First-principles data

When ZrCoH3 in Cmcm is calculated with r²SCAN+rVV10 (remark: doubtful), the unit cell volume is 158.0 Å³ and the number of formula units Z is 4.